First-principles data

SrIn2NpBr8 (P2/m, monoclinic) was studied in hybrid DFT (HSE06), where its calculated minimum direct energy gap equals 1.33 eV.
C10H5ClO3 (P-1) was studied in hybrid DFT (HSE06), where its calculated minimum direct energy gap equals 3.94 eV and its calculated SOC-corrected band gap equals 3.85 eV.
BaPu2Cl8 (P-1) was studied in r2SCAN+rVV10, where its calculated minimum direct energy gap equals 0.86 eV and its calculated SOC-corrected band gap equals 0.66 eV.
La7PdCl12 (P-1, triclinic) was studied in hybrid DFT (HSE06), where its calculated minimum direct energy gap equals 0.58 eV.